{"compound": "La5Ru3Ga2 intermetallic", "space_group": "I2_13", "system": "Pb substituting for Ga (Pb(Ga)), site fraction 1/8", "method": "HSE", "remark": "doubtful", "substitution energy E_sub [eV]": 0.4}
{"compound": "Al2In2NP3", "space_group": "Pmm2", "system": "Ge substituting for P (Ge(P)) (site 1 of 2), site fraction 1/12", "method": "GGA-PBEsol", "substitution energy E_sub [eV]": 1.8}
{"compound": "molybdenum cobalt nickel silicide Mo2CoNiSi2", "space_group": "R3m", "system": "Sb substituting for Si (Sb(Si)) (4-fold site), site fraction 1/8", "method": "r²SCAN", "substitution energy E_sub [eV]": 0.9}
{"compound": "lanthanum manganese gallium sulfide La3MnGaS7", "space_group": "P6_3", "system": "As substituting for S (As(S)) (site 1 of 3), site fraction 1/14", "method": "SevenNet-0 (machine-learned potential)", "remark": "not the ground state", "substitution energy E_sub [eV]": 2.4}